Computed values

At the r²SCAN with HSE06 band edges level, Mg incorporated on the Al sublattice (Mg_Al) in defect chalcopyrite ZnAl2Se4 (2b site (0, 0, 0.5), under growth conditions most favorable to the defect) (remark: further charges may be stable) shows a defect formation energy of the +1 charge state for E_F at the valence band edge of 1.56 eV, a defect formation energy of the 0 charge state for E_F at the valence band edge of 1.11 eV and a defect formation energy of the -1 charge state for E_F at the valence band edge of 1.90 eV.
According to r²SCAN with HSE06 band edges, an Al interstitial defect (Al_i) in alpha-Si3N4 in P31c (in the growth limit that most favours this defect) has a defect formation energy of the +3 charge state for E_F at the valence band edge of -2.39 eV and a defect formation energy of the +2 charge state for E_F at the valence band edge of -0.52 eV.